Computed values

* M'-type YTaO₄, Ca atom occupying an Y lattice site: r²SCAN, against HSE06's band edges defect's deepest level, from the nearer band edge 0.89 eV, defect's acceptor level, above the valence-band top 0.89 eV, defect's classical barrier to capture 2.08 eV, peak energy of the acceptor's emission 3.40 eV
* orthorhombic Zr₃N₄, Ca interstitial: r²SCAN, against HSE06's band edges defect's deepest level, from the nearer band edge 0.05 eV
* Zn₂GaPN₄ (I4̄), Li atom occupying a Zn lattice site: r²SCAN, against HSE06's band edges defect's deepest level, from the nearer band edge 0.54 eV, defect's acceptor level, above the valence-band top 0.54 eV, defect's classical barrier to capture 2.72 eV, peak energy of the acceptor's emission 2.68 eV
* ordered MgSe₀.₇₅S₀.₂₅ (R3m), Ga interstitial: r²SCAN+rVV10, against HSE06's band edges defect's deepest level, from the nearer band edge 1.05 eV
* ordered CdTe₀.₈₇₅Se₀.₁₂₅ (F4̄3m), H interstitial: r²SCAN+rVV10, against HSE06's band edges defect's deepest level, from the nearer band edge 0.29 eV, defect's donor level, below the conduction-band bottom 0.29 eV, defect's acceptor level, above the valence-band top 1.10 eV, formation energy of interstitial H⁺ at the valence-band top 0.97 eV